Simulation summary

TaIr₃(110)/B₆P(01-12) / r²SCAN+rVV10 (remark: this method failed a lab check: work of separation) / interfacial work of separation 4.17 J m-2
Ba₂ZrO₄(110)/Nb₂O₅(100) / r²SCAN+rVV10 / interfacial work of separation 1.67 J m-2 / d_min (film–substrate) 1.92 Å / interface dipole Δ -2.14 eV
Mo(100)/Nb₃S₄(10-10) / r²SCAN+rVV10 / interfacial work of separation 2.61 J m-2 / d_min (film–substrate) 2.31 Å / Φ(Mo) − Φ(Nb₃S₄) -1.05 eV
NdScO₃(001)/TiS₃(10-1) / r²SCAN+rVV10 / interfacial work of separation 0.85 J m-2 / d_min (film–substrate) 1.81 Å / interface dipole Δ -1.07 eV
rhombohedral MoS₂(0001)/cubic GaN(111)A / r²SCAN+rVV10 / interfacial work of separation 0.53 J m-2 / d_min (film–substrate) 1.61 Å / interface dipole Δ 0.15 eV
P63/mmc Mg(0001) on I-4 Zr3Te(110) / r²SCAN+rVV10 / interfacial work of separation 2.49 J m-2 / d_min (film–substrate) 3.04 Å / Φ(Mg) − Φ(Zr₃Te) 0.336 eV
C2/c BiVO4(010) on Pnma GeSe(001) / r²SCAN+rVV10 / interfacial work of separation 0.37 J m-2 / d_min (film–substrate) 1.97 Å / interface dipole Δ 0.54 eV
P4/mmm MnIr(110) on F-43m ZnSe(110) / r²SCAN+rVV10 (remark: this method failed a lab check: work of separation) / interfacial work of separation 1.99 J m-2